Formula; Space group; Method; Result
As5 Ga8 N3; I4/mmm, tetragonal; PET-OMat-S (machine-learned potential); conventional cell volume (32 atoms) 522.2 Å³
SrPd2In; Pmmn; PET-OMat-S (machine-learned potential); "volume of the conventional unit cell 196.7 Å³; number of atoms in the cell 8"
Bi1 Sb3 Te6; Pm, monoclinic; DFT-LDA; "unit-cell volume 318.5 Å³; number of formula units Z 1"
Ca1 O12 Ta6; Imm2, orthorhombic; r2SCAN meta-GGA; "volume of the unit cell 471.2 Å³; number of atoms in the cell 38"
weissbergite (TlSbS2); P-1; optB88-vdW; "unit cell volume 443.0 Å³; number of formula units Z 4"
Ca1 Fe1 La1 O6 Ti1; P2₁, monoclinic; r2SCAN meta-GGA; "volume of the unit cell 234.0 Å³; number of atoms in the cell 20"
Cu4 Sn2 Ti3; P6̄2m, hexagonal; r2SCAN meta-GGA; conventional cell volume (9 atoms) 142.7 Å³
Sc4PtCu2Al; R-3m; DFT (PBEsol); "unit-cell volume (hexagonal axes, 24 atoms) 417.1 Å³; volume per atom 17.38 Å³"
wurtzite gallium(III) arsenide; P6₃mc, hexagonal; r²SCAN+rVV10; "unit cell volume 89.99 Å³; number of formula units Z 2"
monoclinic lanthanum orthophosphate; -; optB86b-vdW; unit-cell volume (24 atoms) 307.2 Å³
Au3CuSn4; C2/m; SevenNet-0 (machine-learned potential); unit-cell volume (Z = 2) 362.6 Å³
Ag3 Ge2 P6 Sn3; I4̄3m, cubic; r2SCAN meta-GGA; "unit cell volume 1251 Å³; number of atoms in the cell 56; volume per atom 22.34 Å³"
Si1 V1 W1; I4mm, tetragonal; PET-OMat-S (machine-learned potential); "unit-cell volume 84.42 Å³; number of atoms in the cell 6"
silicon monoarsenide; R3̄m, rhombohedral; rVV10; volume of the conventional unit cell (hexagonal axes, Z = 6) 282.7 Å³
chalcopyrite copper gallium ditelluride; I4̄2d, tetragonal; r²SCAN+rVV10; "cell volume V 431.7 Å³; number of atoms in the cell 16"
NiAl2ZrN4; R3m; r2SCAN meta-GGA; volume of the conventional unit cell (hexagonal axes, 24 atoms) 257.8 Å³
ScTiSi; Pnma; DFT (PBE); "volume of the conventional unit cell (12 atoms) 217.8 Å³; volume per atom 18.15 Å³"
Cu1 La1 Si1 Zn2; Imm2, orthorhombic; r2SCAN meta-GGA; "unit cell volume (10 atoms) 181.9 Å³; volume per atom 18.19 Å³"
Ti₆Ni₁₆Si₇ G-phase; -; r²SCAN+rVV10; "volume of the unit cell 1353 Å³; number of formula units Z 4"
ordered In₀.₅Al₀.₅O; P2₁3, cubic; HSE06 hybrid DFT; "unit cell volume 519.0 Å³; number of atoms in the cell 32"
Ca1 Cu1 P1; P6̄2m, hexagonal; DFT (PBEsol); "unit cell volume 151.5 Å³; number of formula units Z 3"
Be2 Cd1 Mg1 S4; Pc, monoclinic; r2SCAN meta-GGA; "unit cell volume (16 atoms) 298.2 Å³; volume per atom 18.64 Å³"
Co2 P2 Ta1; P3̄m1, trigonal; vdW-DF3-opt2; unit cell volume (Z = 1) 65.12 Å³
I2 P1 Rh1; P3m1, trigonal; HSE06+D3(BJ); volume of the conventional unit cell (4 atoms) 98.14 Å³
Fe5 P3 Yb1; Pnma, orthorhombic; r2SCAN meta-GGA; unit cell volume (36 atoms) 474.1 Å³
Sc2PtAl4Ge2; I4/mmm; r2SCAN meta-GGA; volume of the unit cell (18 atoms) 322.1 Å³
Co2 Cr1 Rh1; I4̄m2, tetragonal; r2SCAN meta-GGA; "cell volume 98.00 Å³; number of atoms in the cell 8"
As4 Li3 O12; C2/m, monoclinic; r2SCAN meta-GGA; cell volume V (Z = 2) 374.7 Å³
Ag1 I3 O9 Pd1; P1̄, triclinic; BEEF-vdW; conventional cell volume (Z = 2) 492.5 Å³
ilmenite CdTiO3; R-3; PET-OMat-S (machine-learned potential); "conventional cell volume (hexagonal axes, Z = 6) 368.5 Å³; volume per atom 12.28 Å³"
Ca3 O4 Zn1; Cmmm, orthorhombic; MACE-MPA-0 (machine-learned potential); "cell volume 210.1 Å³; number of atoms in the cell 16"
MgHgSe2; P-4m2; PBEsol+D3(BJ); "cell volume 106.2 Å³; number of atoms in the cell 4"